Calculated properties

cesium hydroxide (CsOH) (space group Cmc21, orthorhombic) | B3LYP | computed band gap 3.98 eV
Au2Pt7Ba3 (space group R-3m, rhombohedral) | r²SCAN | computed band gap 0.00 eV
Pd2PtTe3Se3 (space group R3, rhombohedral) | HSE06+D3(BJ) | computed band gap 0.00 eV
RuTi2O6 (space group P42/mnm, tetragonal) | HSE06 | computed band gap 2.04 eV
Ir4RhCo (space group Cmc21, orthorhombic) | r²SCAN | computed band gap 0.00 eV
GaCo14Fe (space group Cmmm, orthorhombic) | r²SCAN | computed band gap 0.00 eV
K2CoO6H6 (space group R-3, rhombohedral) | HSE06 | computed band gap 3.50 eV
SnIn3Pt4La2 (space group P-4m2, tetragonal) | r²SCAN | computed band gap 0.00 eV